Ni4Zn3Ga (Pmma); r2SCAN meta-GGA; small-sphere absorption in water over the 400–700 nm range: 26 μm²/μm³; small-sphere absorption in water over the 700–1350 nm range: 5.7 μm²/μm³
BiCSc4Si (Cmcm); r2SCAN meta-GGA; small-sphere absorption in water over the 400–700 nm range: 13 μm²/μm³; small-sphere absorption in water over the 700–1350 nm range: 5.9 μm²/μm³
Cu3Y5 (P4/mmm); r2SCAN meta-GGA; small-sphere absorption in water over the 400–700 nm range: 30 μm²/μm³; small-sphere absorption in water over the 700–1350 nm range: 6.3 μm²/μm³
AgRh2Zr (P4/mmm); r2SCAN meta-GGA; small-sphere absorption in water over the 400–700 nm range: 7.1 μm²/μm³; small-sphere absorption in water over the 700–1350 nm range: 4.4 μm²/μm³
Ga4La3Pd4 (Immm); r2SCAN meta-GGA; small-sphere absorption in water over the 400–700 nm range: 26 μm²/μm³; small-sphere absorption in water over the 700–1350 nm range: 6.0 μm²/μm³
NbRuRhPd (Pmmm); r2SCAN meta-GGA; small-sphere absorption in water over the 400–700 nm range: 6.9 μm²/μm³; small-sphere absorption in water over the 700–1350 nm range: 2.6 μm²/μm³
Co3HfSc2 (P4/mmm); r2SCAN meta-GGA; small-sphere absorption in water over the 400–700 nm range: 11 μm²/μm³; small-sphere absorption in water over the 700–1350 nm range: 7.5 μm²/μm³
platinum monogermanide (P63/mmc); r2SCAN meta-GGA; small-sphere absorption in water over the 400–700 nm range: 17 μm²/μm³; small-sphere absorption in water over the 700–1350 nm range: 7.0 μm²/μm³